Within r²SCAN, tetragonal titanium nickel germanide (Ti₂Ni₉Ge) [P4/mmm] is found to have a R at λ = 450 nm of 63 %, a R at λ = 550 nm of 62 %, a R at λ = 633 nm of 66 % and a R at λ = 650 nm of 68 %.
cubic U-Ni-In compound UNi₂In [Fm3̄m] was studied in r²SCAN, where its R at λ = 450 nm equals 47 %, its R at λ = 550 nm equals 54 %, its R at λ = 633 nm equals 52 % and its R at λ = 650 nm equals 52 %.
TiSbSe4 [C2/m] was studied in r²SCAN+rVV10, where its R at λ = 450 nm equals 32 %, its R at λ = 550 nm equals 32 %, its R at λ = 633 nm equals 33 % and its R at λ = 650 nm equals 33 %.
monoclinic AuSb₂As₂ [C2/m] was studied in r²SCAN+rVV10, where its R at λ = 450 nm equals 77 %, its R at λ = 550 nm equals 76 %, its R at λ = 633 nm equals 78 % and its R at λ = 650 nm equals 77 %.
orthorhombic La-Ru-Cu compound LaRuCu [Imma] was studied in r²SCAN, where its R at λ = 450 nm equals 58 %, its R at λ = 550 nm equals 56 %, its R at λ = 633 nm equals 59 % and its R at λ = 650 nm equals 60 %.
Within r²SCAN+rVV10, monoclinic ordered Y₂Te₂.₅Se₀.₅ [C2/m] is found to have a R at λ = 450 nm of 36 %, a R at λ = 550 nm of 38 %, a R at λ = 633 nm of 37 % and a R at λ = 650 nm of 36 %.
Within r²SCAN, orthorhombic V₃AsN [Cmcm] is found to have a R at λ = 450 nm of 52 %, a R at λ = 550 nm of 55 %, a R at λ = 633 nm of 56 % and a R at λ = 650 nm of 55 %.
Ca2Ir4Ga3Sn [P-4m2] was studied in r²SCAN, where its R at λ = 450 nm equals 56 %, its R at λ = 550 nm equals 62 %, its R at λ = 633 nm equals 61 % and its R at λ = 650 nm equals 60 %.
Within r²SCAN, hexagonal Y-Pt-Cu compound YPtCu [P6̄m2] is found to have a R at λ = 450 nm of 52 %, a R at λ = 550 nm of 53 %, a R at λ = 633 nm of 52 % and a R at λ = 650 nm of 50 %.
Within r²SCAN, cubic Nb-Fe-Ir-Al compound NbFeIrAl [F4̄3m] is found to have a R at λ = 450 nm of 50 %, a R at λ = 550 nm of 50 %, a R at λ = 633 nm of 51 % and a R at λ = 650 nm of 50 %.
Within r²SCAN, TaNiIr [P63/mmc] is found to have a R at λ = 450 nm of 54 %, a R at λ = 550 nm of 44 %, a R at λ = 633 nm of 48 % and a R at λ = 650 nm of 49 %.
Within r²SCAN, Pd8Ga2Te [Immm] is found to have a R at λ = 450 nm of 55 %, a R at λ = 550 nm of 61 %, a R at λ = 633 nm of 61 % and a R at λ = 650 nm of 61 %.
Nb2Pd8Pt [C2/m] was studied in r²SCAN, where its R at λ = 450 nm equals 64 %, its R at λ = 550 nm equals 61 %, its R at λ = 633 nm equals 61 % and its R at λ = 650 nm equals 61 %.
Within r²SCAN, orthorhombic Zr₃AsN [Cmcm] is found to have a R at λ = 450 nm of 49 %, a R at λ = 550 nm of 55 %, a R at λ = 633 nm of 56 % and a R at λ = 650 nm of 56 %.
Within r²SCAN+rVV10, rhombohedral copper gallium telluride [R3m] is found to have a R at λ = 450 nm of 35 %, a R at λ = 550 nm of 31 %, a R at λ = 633 nm of 29 % and a R at λ = 650 nm of 29 %.
Within r²SCAN, V4C3As [P63/mmc] is found to have a R at λ = 450 nm of 49 %, a R at λ = 550 nm of 55 %, a R at λ = 633 nm of 60 % and a R at λ = 650 nm of 61 %.
Within r²SCAN, Ru [Fm-3m] is found to have a R at λ = 450 nm of 77 %, a R at λ = 550 nm of 74 %, a R at λ = 633 nm of 73 % and a R at λ = 650 nm of 74 %.
orthorhombic MgZr₃NiIr₂Al₂ [Amm2] was studied in r²SCAN, where its R at λ = 450 nm equals 52 %, its R at λ = 550 nm equals 57 %, its R at λ = 633 nm equals 57 % and its R at λ = 650 nm equals 57 %.
hexagonal Sc-Mn-Ni compound Sc₂Mn₃Ni [P6₃/mmc] was studied in r²SCAN, where its R at λ = 450 nm equals 52 %, its R at λ = 550 nm equals 53 %, its R at λ = 633 nm equals 56 % and its R at λ = 650 nm equals 57 %.
tetragonal W-Pd compound WPd₈ [I4/mmm] was studied in r²SCAN, where its R at λ = 450 nm equals 70 %, its R at λ = 550 nm equals 67 %, its R at λ = 633 nm equals 68 % and its R at λ = 650 nm equals 68 %.
Within r²SCAN, cubic Ti-Pt-Ga compound Ti₆PtGa [Pm3̄] is found to have a R at λ = 450 nm of 51 %, a R at λ = 550 nm of 60 %, a R at λ = 633 nm of 70 % and a R at λ = 650 nm of 72 %.
Within r²SCAN, orthorhombic ordered Ba₀.₅Sr₀.₅Pd₅ [Pmmm] is found to have a R at λ = 450 nm of 56 %, a R at λ = 550 nm of 56 %, a R at λ = 633 nm of 61 % and a R at λ = 650 nm of 62 %.
rhombohedral Ir-Zn compound Ir₃Zn₂ [R3̄m] was studied in r²SCAN, where its R at λ = 450 nm equals 62 %, its R at λ = 550 nm equals 62 %, its R at λ = 633 nm equals 64 % and its R at λ = 650 nm equals 65 %.
Within r²SCAN, cubic nickel rhodium sulfide (NiRh₅S₈) [F4̄3m] is found to have a R at λ = 450 nm of 48 %, a R at λ = 550 nm of 47 %, a R at λ = 633 nm of 44 % and a R at λ = 650 nm of 44 %.
Within r²SCAN, monoclinic Mg-Pd-Cu compound Mg₂Pd₄Cu₃ [C2/m] is found to have a R at λ = 450 nm of 55 %, a R at λ = 550 nm of 59 %, a R at λ = 633 nm of 62 % and a R at λ = 650 nm of 63 %.
Within r²SCAN+rVV10, monoclinic ZrTeSeS [P2₁/m] is found to have a R at λ = 450 nm of 41 %, a R at λ = 550 nm of 41 %, a R at λ = 633 nm of 42 % and a R at λ = 650 nm of 42 %.
orthorhombic rubidium silver bromide (RbAg₄Br₇) [Immm] was studied in r²SCAN+rVV10, where its R at λ = 450 nm equals 6 %, its R at λ = 550 nm equals 0.0 %, its R at λ = 633 nm equals 15 % and its R at λ = 650 nm equals 20 %.
tetragonal yttrium scandium indium carbide (Y₂ScInC) [P4/mmm] was studied in r²SCAN, where its R at λ = 450 nm equals 51 %, its R at λ = 550 nm equals 50 %, its R at λ = 633 nm equals 47 % and its R at λ = 650 nm equals 47 %.
tetragonal Sc-Ir-Au compound Sc₅IrAu₄ [P4/mmm] was studied in r²SCAN, where its R at λ = 450 nm equals 27 %, its R at λ = 550 nm equals 32 %, its R at λ = 633 nm equals 51 % and its R at λ = 650 nm equals 54 %.
ScAg7 [Fm-3m] was studied in r²SCAN, where its R at λ = 450 nm equals 73 %, its R at λ = 550 nm equals 66 %, its R at λ = 633 nm equals 66 % and its R at λ = 650 nm equals 67 %.
MgNi4Zn8 [I4/mmm] was studied in r²SCAN, where its R at λ = 450 nm equals 50 %, its R at λ = 550 nm equals 52 %, its R at λ = 633 nm equals 54 % and its R at λ = 650 nm equals 55 %.
Ti5SiB2 [I4/mcm] was studied in r²SCAN, where its R at λ = 450 nm equals 46 %, its R at λ = 550 nm equals 50 %, its R at λ = 633 nm equals 52 % and its R at λ = 650 nm equals 52 %.